Calculated properties

## Cu₂SnTe₃ [No. 43], Sn-119 Mossbauer data
r²SCAN+rVV10 results
Sn isomer shift relative to CaSnO₃ or SnO₂: 2.21 mm/s
QS(Sn): 0.78 mm/s
EFG Vzz (Sn): -8.71 ×10²¹ V/m²
(Vxx − Vyy)/Vzz at the Sn site: 0.73

## Sr₃ScSn₆ [No. 167], Sn-119 Mossbauer data
r²SCAN results
Sn isomer shift relative to CaSnO₃ or SnO₂: 2.09 mm/s
QS(Sn): -0.91 mm/s
EFG Vzz (Sn): 10.6 ×10²¹ V/m²
(Vxx − Vyy)/Vzz at the Sn site: 0.48